compound & symmetry & method & result \\
\hline
La2O2ClBr & P4mm & PBEsol & volume of the unit cell (6 atoms) 119.0 Å³; volume per atom 19.84 Å³ \\
NiGaTe$_2$ & #156 & r2SCAN+rVV10 & volume of the unit cell (20 atoms) 498.4 Å³ \\
In$_3$CuAl$_3$Ge$_2$ & #189 & r2SCAN & volume of the unit cell 173.4 Å³; number of formula units Z 1 \\
Ba(IO$_3$)$_2$ & #147 & r2SCAN+rVV10 & volume of the unit cell (Z = 1) 159.5 Å³; volume per atom 17.72 Å³ \\